Computed values

When CdMg4S5 in R3m is calculated with PET-MAD-S 1.6 (machine-learned potential), the volume of the unit cell (hexagonal axes) is 696.9 Å³ and the number of atoms in the cell is 30.